Calculated properties

Crystal	Space group	Method	Result
MgCu3O4	P-43m	CHGNet 0.3.0 (machine-learned potential)	unit cell volume (8 atoms) 94.80 Å³
Br4PtTl2	P4/mmm, No. 123	r²SCAN	unit cell volume (7 atoms) 243.5 Å³
CaCdMg2Se4	I4/mmm, No. 139	rMS-RPBEl	unit-cell volume 375.2 Å³; number of formula units Z 2
Cu2Se3Si	Cm, No. 8	r²SCAN	cell volume 248.7 Å³; number of formula units Z 2
CsCl-type AgLa	Pm-3m	r²SCAN	unit cell volume (2 atoms) 55.50 Å³
AuCsSb	Cmcm, No. 63	r²SCAN	volume of the unit cell (Z = 8) 945.1 Å³
Ba2NbO7Ta	Amm2, No. 38	GGA-PBEsol	volume of the unit cell 640.5 Å³; number of formula units Z 4; volume per atom 14.56 Å³
Ge2Si7C3	Cm	PET-MAD-S 1.6 (machine-learned potential)	cell volume 359.9 Å³; number of formula units Z 2